Formula	Space group	Method	Result
Sc3AlO	Pmmm	MACE-MPA-0 (machine-learned potential)	unit cell volume 86.14 Å³; number of formula units Z 1
C20H30N8O8	P-1	r²SCAN+rVV10	unit cell volume 589.4 Å³; number of formula units Z 1
Pb₅S₂Se₃	No. 12	DFT-PBE	unit cell volume 583.9 Å³; number of formula units Z 2
NiBa₄Li	No. 216	DFT-r2SCAN	unit cell volume 4094 Å³; number of atoms in the cell 96
In₂FeSiSe₆	No. 5	r²SCAN+rVV10	unit cell volume (Z = 2) 527.4 Å³
Zn₅Zr₄Sc	No. 123	DFT-r2SCAN	unit cell volume (Z = 1) 183.5 Å³
Al₂PAs	No. 160	GFN1-xTB (tight binding)	unit cell volume (hexagonal axes) 257.4 Å³; number of atoms in the cell 12
TiAu9	C2/m	EAM (force field)	unit cell volume (Z = 2) 344.0 Å³
KCs₂TeH	No. 123	PET-OMat-S (machine-learned potential)	unit cell volume 196.8 Å³; number of atoms in the cell 5
CaSnS₃O₁₂	No. 161	r²SCANh	unit cell volume (hexagonal axes) 1544 Å³; number of formula units Z 6; volume per atom 15.14 Å³
ZnAu₂Li₆	No. 166	DFT-r2SCAN	unit cell volume (hexagonal axes) 401.8 Å³; number of formula units Z 3
AuGaTe2	I-42d	DFT-r2SCAN	unit cell volume 481.2 Å³; number of formula units Z 4
Ni₄Pt₃PdSi₈	No. 6	DFT-PBE	unit cell volume 222.0 Å³; number of formula units Z 1; volume per atom 13.88 Å³
SbAlPAs	No. 156	DFT-PBE	unit cell volume (4 atoms) 113.1 Å³
Zn₃CdS₂Se₂	No. 160	DFT-PBEsol	unit cell volume (hexagonal axes, 24 atoms) 530.2 Å³
GaCdPt₂	No. 123	DFT-r2SCAN	unit cell volume (4 atoms) 63.41 Å³
GaIn₂P₃	No. 115	DFT-PBEsol	unit cell volume (Z = 2) 282.5 Å³; volume per atom 23.54 Å³
AlMg₂NaSe₄	No. 121	SG4	unit cell volume 414.6 Å³; number of formula units Z 2
Sc2TlC	P63/mmc	r²SCAN+rVV10	unit cell volume 147.5 Å³; number of atoms in the cell 8; volume per atom 18.44 Å³
NbSbSe4	P4122	r²SCAN+rVV10	unit cell volume (Z = 4) 633.8 Å³; volume per atom 26.41 Å³
InPtRhSc	No. 119	DFT-r2SCAN	unit cell volume (Z = 2) 134.6 Å³
Sr2In3	Fdd2	DFT-r2SCAN	unit cell volume (40 atoms) 1280 Å³
AuRu₂Y₃	No. 123	PET-OMAD-S (machine-learned potential)	unit cell volume 120.3 Å³; number of atoms in the cell 6
Ca3SnPb2Se6	C2/m	PET-MAD-S 1.6 (machine-learned potential)	unit cell volume 663.1 Å³; number of atoms in the cell 24
TiAlLiSe₄	No. 82	SevenNet-l3i5+D3(BJ) (machine-learned potential)	unit cell volume (14 atoms) 343.4 Å³
CuY₂NaTe₄	No. 160	r²SCAN+rVV10	unit cell volume (hexagonal axes) 705.4 Å³; number of atoms in the cell 24
Cs2PoSe3	Cm	r²SCAN+rVV10	unit cell volume 446.9 Å³; number of atoms in the cell 12
Na₂Rb₂SeTe	No. 99	DFT-PBEsol	unit cell volume 200.0 Å³; number of atoms in the cell 6; volume per atom 33.34 Å³
SnMg	No. 187	rMS-RPBEl	unit cell volume 48.90 Å³; number of formula units Z 1; volume per atom 24.45 Å³
TiSiO₄ (titanium orthosilicate)	No. 31	rigid-ion Morse (force field)	unit cell volume (12 atoms) 112.5 Å³
Ni₁₃Y₄C₄	No. 65	DFT-PBE	unit cell volume (Z = 2) 542.2 Å³
WHf₁₅O₃₂	No. 1	DFT-r2SCAN	unit cell volume (48 atoms) 551.5 Å³